Computed values

[r2SCAN meta-GGA] Li4Cu3Ti2O9 (No. 12): cell volume (Z = 2) = 348.1 Å³
[HISS] La2FeAlO6 (No. 87) (remark: not the ground state): cell volume (20 atoms) = 226.9 Å³
[MACE-MPA-0 (machine-learned potential)] MgCdHgZnSe4 (No. 6): cell volume (8 atoms) = 223.2 Å³
[MACE-MPA-0 (machine-learned potential)] Pt6SnPb5 (No. 155): cell volume (hexagonal axes) = 815.5 Å³, number of formula units Z = 3